{"compound": "Ta2VRe2", "space_group": "P4/mmm", "method": "DFT-r2SCAN", "net magnetic moment [μB per atom]": 0.00}